First-principles data

Within r2SCAN+rVV10, amorphous Si–Al–O–N (37.9 at.% Si, 3.3 at.% Al, 14.7 at.% O and 44.1 at.% N) (remark: a learned potential made the glass) is found to have a mass density (ρ) of 2.955 g cm⁻³, a Young modulus of 212.892 GPa, an average cation coordination of 4.020, a mean bond length ⟨d⟩ of 1.731 Å and an energy of formation ΔEf of -1.493 eV per atom.